1. InB3Sb2As2 (space group Amm2), -1.5% biaxial strain in the (001) plane: r2SCAN meta-GGA maximum first-shell bond length around indium 2.648 Å, strain along the (001) plane normal 1.076 %
2. Ca1 Cu1 In2 (space group Cmcm): r2SCAN meta-GGA maximum first-shell bond length around indium 3.497 Å